Calculated properties

Within HSE06+D3(BJ), AuBr3 (P21/c) is found to have a mean electron effective mass of 1.11 m_e.
orthorhombic RuSb (Pnma, no. 62) was studied in r²SCAN, where its formation energy equals -0.15 eV/atom.
Hf2Nb2CN3 (P4/mmm) was studied in PBEsol, where its volume equals 11.1 Å³/atom.
Ni3Sn-type Ti₃In was studied in r²SCAN, where its mean phonon frequency (Ti) equals 197 cm-1 and its mean phonon frequency (In) equals 140 cm-1.
orthorhombic Ni₆Zn₅Sn (Cmmm, no. 65) was studied in r²SCAN, where its absorption of a small sphere in water (400 to 700 nm) equals 23 μm²/μm³ and its absorption of a small sphere in water (700 to 1350 nm) equals 6.0 μm²/μm³.
hexagonal MnNiGa was studied in r²SCAN, where its net magnetic moment equals 1.33 μB/atom.
Within r²SCAN+rVV10, monoclinic Ba₃SiF (C2/m, no. 12) is found to have a calculated band gap of 0.00 eV.
Within r²SCAN with the coupling to phonons, hexagonal Ti₆Ru₆AsP₅ (P6̄2m, no. 189) (spin-orbit: if heavy) is found to have a Sommerfeld coefficient γ in r2SCAN, with any correction for spin-orbit coupling of 171.05 mJ/(mol K²).
Mg on Zn's site next to a vacancy of O in wurtzite ZnO (P63mc) was studied in HSE06, where its metastable transition level above valence band (+2/+1) equals 2.04 eV, its metastable transition level below conduction band (+2/+1) equals 0.49 eV, its metastable transition level above valence band (+1/0) equals 1.47 eV and its metastable transition level below conduction band (+1/0) equals 1.06 eV.
tetragonal Nb₄WSi₃ (I4/mcm, no. 140) was studied in r²SCAN, where its volume equals 15.6 Å³/atom.
Within r²SCAN+rVV10 with HSE06 band edges, substitutional chlorine on the oxygen site in triclinic C₁₃H₂₀N₂O (P1̄, no. 2) is found to have a zero phonon line (hole capture at charge -1) of 3.28 eV, a relaxation energy (hole capture at charge -1) of 1.24 eV, a mean phonon energy (hole capture at charge -1) of 71 meV, a classical barrier to nonradiative capture (hole capture at charge -1) of 0.85 eV, an emission peak if radiative (hole capture at charge -1) of 2.05 eV and an emission width at 300 K (hole capture at charge -1) of 0.74 eV.
Within r²SCAN+rVV10, orthorhombic Pr₂Ni₂I (Cmcm, no. 63) is found to have a density of 7.02 g/cm³.
Cr2SbS2 (P21/m) was studied in r²SCAN, where its elastic constant (C11) equals 73.6 GPa, its elastic constant (C12) equals 12.3 GPa, its elastic constant (C13) equals 18.7 GPa, its elastic constant (C22) equals 91.0 GPa, its elastic constant (C23) equals 39.3 GPa and its elastic constant (C33) equals 77.6 GPa.
Within r²SCAN+rVV10, BaAgP(0001) on top of GeSe(100) is found to have a work of separation of 0.63 J/m² and a shortest distance across of 3.46 Å.
tetragonal HfZrCo₂Sb₂ (P4̄m2, no. 115) was studied in r²SCAN, where its density equals 9.48 g/cm³, its energy above competing phases equals 0 meV/atom and its cohesive energy equals 5.16 eV/atom.
Within r²SCAN+SOC, tetragonal TiV₄Mn₅ (P4/mmm, no. 123) is found to have an orbital moments (spins along c, Ti) of -0.011 μB.